DFT-r2SCAN run on Al2 Sc1 Zn1 [P4/mmm, #123] finished: elastic stiffness C11 = 180 GPa, elastic stiffness C12 = 51.0 GPa, elastic stiffness C13 = 44.2 GPa, elastic stiffness C33 = 179 GPa, elastic stiffness C44 = 83.8 GPa, elastic stiffness C66 = 82.2 GPa
r2SCAN with HSE06 band edges run on Ti2Pd2AlSb [I-42d], O on Sb's site, in the growth that favours it most (remark: further charges may be stable) finished: defect formation energy at the valence band maximum (q = 0) = 5.53 eV, defect formation energy at the valence band maximum (q = -1) = 5.87 eV, defect formation energy at the valence band maximum (q = -2) = 6.50 eV, defect formation energy at the valence band maximum (q = -3) = 7.40 eV
r2SCAN with HSE06's shift run on a-Ge18Te32Se50 (remark: a learned potential made the glass) finished: index of refraction at 1550 nm = 3.071
DFT-r2SCAN run on Ge2 Pd1 Rh1 [Pmn21, #31] finished: formation enthalpy = -0.51 eV per atom
r2SCAN with spin–orbit coupling run on C2 Cr2 Y1 [Fddd, #70] finished: Cr orbital moment for magnetization along the b axis = -0.011 Bohr magnetons, orbital magnetic moment of chromium with spins along c = -0.013 Bohr magnetons
DFT-r2SCAN run on Al2 H9 K3 [P63/mmc, #194] finished: mean atoms-in-molecules (AIM) basin volume for K = 21.1 Å³, mean atoms-in-molecules (AIM) basin volume for Al = 4.5 Å³, mean atoms-in-molecules (AIM) basin volume for H = 13.7 Å³
DFT-r2SCAN run on YbPdAuSi2 [I-4m2] finished: imaginary part of the interband dielectric function at 0.5 eV = 82, imaginary part of the interband dielectric function at 0.75 eV = 54, imaginary part of the interband dielectric function at 1 eV = 27, imaginary part of the interband dielectric function at 1.25 eV = 21, imaginary part of the interband dielectric function at 1.5 eV = 16, imaginary part of the interband dielectric function at 2 eV = 9.9
r2SCAN+rVV10 with HSE06 band edges run on Ca2 S5 Sb2 [P21/c, #14], N at the S position, 4e site at (0.5, 0.01, 0.65), most favorable growth conditions for the defect finished: defect formation energy at the valence band maximum (q = -1) = 3.45 eV
DFT-r2SCAN run on F2 O2 Ta1 Tl1 [P21/c, #14] finished: magnetic moment = 0.00 μ_B/atom
r2SCAN+rVV10 run on orthorhombic CaSnO3(010)/tetragonal ZnGeP2(100) stack finished: work of separation W_sep = 1.36 J/m^2, closest atomic contact across the interface = 1.87 angstrom, interfacial dipole energy = 0.138 eV
DFT-r2SCAN run on Ba1 O3 Sn2 [Cmcm, #63] finished: elastic stiffness C44 = 18.5 GPa, elastic stiffness C55 = 34.1 GPa, elastic stiffness C66 = 7.1 GPa
DFT-r2SCAN run on Cm5Tc2O12 [C2/m, #12] finished: computed min. direct gap = 0.19 eV